First-principles data

| Compound | Space group | Functional | Remark | Result | observed |
|---|---|---|---|---|---|
| B20 rhodium silicide | - | r²SCAN | - | density 8.47 g/cm^3; ΔE vs. competing phases 41 meV atom⁻¹; cohesive energy 5.85 eV/atom; N(EF) 0.12 per eV per atom | density = 8.513 g/cm³ (cubic) |
| BaSrMgGa | F-43m | r²SCAN | metallic, and in good metals electrons carry most of the heat | Pugh's ratio B/G 1.61; longitudinal elastic wave velocity (vl) 3.31 km s⁻¹; S-wave velocity VS 1.93 km s⁻¹; average elastic wave velocity vm 2.14 km s⁻¹; Debye temperature (ΘD) 195 K; minimum lattice thermal conductivity κ_min 0.37 W/(m K) | - |